Simulation summary

formula  space group  functional  unit cell volume (14 atoms) [Å³]
Sc2ZrS4  Cmmm  DFT-r2SCAN  277.8